DFT results

* CuGa3O5 (space group P63mc): r2SCAN total magnetic moment per formula unit 0.00 μB
* PbYCuS3 (space group Pnma): r2SCAN total magnetic moment per formula unit 0.00 μB
* Ti6ZnGe (space group Pm-3): r2SCAN (remark: the magnetic order is undecided) total magnetic moment per formula unit 0.00 μB
* KBiO2 (space group C2/c): r2SCAN total magnetic moment per formula unit 0.00 μB